First-principles data

With DFT (r2SCAN), we obtain for NbCrB (space group Pnma) a Nb-4d N(EF) per eV per Nb atom of 0.45, a Cr-3d N(EF) per eV per Cr atom of 0.65 and a B-2p N(EF) per eV per B atom of 0.058.